Simulation summary

formula  space group  theory  unit-cell volume (hexagonal axes, 12 atoms) [Å³]
rhombohedral AuSbSe₂  R3̄m, #166  PET-OMAD-S (machine-learned potential)  362.6